Task: estimate the r²SCAN result for B2Ru3Tb in P6/mmm.
Answer: mean Bader charge (Tb) 1.55 e, mean Bader charge (Ru) -0.32 e and mean Bader charge (B) -0.30 e

Q: What does r²SCAN give for AuPtRhSc in Pmmm?
A: The field gradient Vzz (Sc) is -0.68 ×10²¹ V/m², the field gradient's asymmetry (Sc) is 0.20, the quadrupole coupling size (Sc) is 3.59 MHz, the highest NQR line (Sc) is 0.767 MHz and the field gradient Vzz (Rh) is -3.47 ×10²¹ V/m².

Q: What does WC give for C4SiTiV2 in P3m1 (+1.5% uniaxial strain along [0001])?
A: The volume is 11.5 Å³/atom.

Task: estimate the r²SCAN result for Cr3Mg2S8Y in R-3m.
Answer: mean Bader basin volume (Y) 13.8 Å³, mean Bader basin volume (Mg) 6.6 Å³, mean Bader basin volume (Cr) 10.0 Å³ and mean Bader basin volume (S) 28.3 Å³

Task: estimate the r²SCAN with HSE06 band edges result for Cr incorporated on the Be sublattice (CrBe) in AsBePSi in I212121.
Answer: unpaired electrons (charge +1) 3, unpaired electrons (charge 0) 4 and unpaired electrons (charge -1) 5

Q: What does r²SCAN+rVV10 give for Cl2ORu in Immm (at 300 K) (remark: These force constants put the top of the spectrum at 860 cm⁻¹, where frozen waves give 912, so the fit is doubtful)?
A: The cubic forces at classical thermal displacements percent of harmonic is 14, the four phonon percent of heat carrying phonons scattering is 9 and the tunnelling percent of conductivity is 0.00.

Q: What does r²SCAN give for NbCoIr2 in Cmcm?
A: The formation energy is -0.48 eV/atom.

Q: What does GW (G0W0@r²SCAN) give for Ag2HgS4Si in I-42m?
A: The theoretical band gap is 1.58 eV.

Task: estimate the r²SCAN result for MgZrCo in Cmcm.
Answer: lowest optical phonon at the zone centre (negative if imaginary) 95.14 cm⁻¹

Task: estimate the HSE06 result for C6H15N3O9 in P21.
Answer: theoretical least direct gap 5.31 eV and theoretical band gap with spin-orbit coupling 5.31 eV

Task: estimate the r²SCAN result for LaZn4 in Cmcm.
Answer: field gradient Vzz (La) 5.03 ×10²¹ V/m², field gradient's asymmetry (La) 0.11, quadrupole coupling size (La) 25.1 MHz and highest NQR line (La) 5.36 MHz

Task: estimate the PBEsol result for WOCl4 in I4 (remark: without LO-TO splitting).
Answer: highest zone-center phonon frequency 780 cm-1

Q: What does PBEsol give for Br5PRb2 in I4mm?
A: The volume is 34.4 Å³/atom.

Q: What does strained cells' stresses (r²SCAN+rVV10) give for Cd2SbAs in P212121 (temperature: 600, bands: hse06, carriers: electrons, doping: 19)?
A: The longitudinal modulus, as AMSET was given it is 86 GPa.

Task: estimate the r²SCAN result for Ir8Mn(301) surface in I4/mmm (Ir8Mn termination above Ir8Mn).
Answer: work function 5.39 eV

Task: estimate the r²SCAN result for AsCd2Ge2P3 in C2.
Answer: bulk modulus 70 GPa

In the lab, LiFePO4 (triphylite, Pnma) shows a refractive index of 1.702 (at 589 nm, greatest principal value) and a size of the birefringence of 0.008.
Q: What does r²SCAN+U shifted to the HSE06 gap give for LiFePO4 in Cmcm?
A: The refractive index at long wavelengths is 1.72, the electronic permittivity is 2.97, the refractive index at 589 nm is 1.74, the birefringence at long wavelengths is 0.023, the birefringence at 589 nm is 0.024 and the Abbe number is 58.

Task: estimate the r²SCAN result for ScCmSe3 in Cmcm.
Answer: net moment 0.00 μB per formula unit

Task: estimate the r²SCAN shifted to the HSE06 gap result for Na2AlF5 in Cmcm.
Answer: onset of direct absorption at 1 per μm 9.31 eV, theoretical onset above band gap 0.55 eV, onset of direct absorption at 10 per μm 9.72 eV, direct absorption at 589 nm 0.00 per μm and efficiency of an ideal solar cell 0.5 μm thick by direct absorption 0.0 %

Task: estimate the r²SCAN result for Sc6CuAl5 in Cmmm (remark: metallic, and in good metals electrons carry most of the heat).
Answer: bulk over shear modulus 1.96, longitudinal sound speed 6.41 km/s, transverse sound speed 3.53 km/s, mean sound speed 3.94 km/s, Debye temperature 440 K and minimum lattice thermal conductivity 1.1 W/(m K)

Task: estimate the r²SCAN result for AgAl5 in P-3m1.
Answer: elastic constant (C11) 139 GPa, elastic constant (C12) 73.7 GPa, elastic constant (C13) 69.7 GPa, elastic constant (C33) 165 GPa, elastic constant (C44) 23.4 GPa and elastic constant (C14) -5.8 GPa

Q: What does r²SCAN+rVV10 give for RbGdTeS in R3m?
A: The sizes of spin moments (with spin-orbit coupling, Gd) is 6.96 μB.

Q: What does r²SCAN+rVV10 give for I4InNaRb2 in P2/m?
A: The field gradient Vzz (Na) is 0.13 ×10²¹ V/m², the field gradient's asymmetry (Na) is 0.01, the quadrupole coupling size (Na) is 0.327 MHz, the highest NQR line (Na) is 0.164 MHz, the field gradient Vzz (In) is 0.97 ×10²¹ V/m² and the field gradient's asymmetry (In) is 0.72.

Task: estimate the r²SCAN result for Nb4W2Ge3C3 in C2/c.
Answer: electrons per atom (filled shells, Nb 4d) 4.2, band centre from the Fermi level (filled shells, Nb 4d) -3.60 eV, electrons per atom (filled shells, W 5d) 4.9, band centre from the Fermi level (filled shells, W 5d) -3.86 eV, electrons per atom (filled shells, Ge 4s) 1.4 and band centre from the Fermi level (filled shells, Ge 4s) -9.27 eV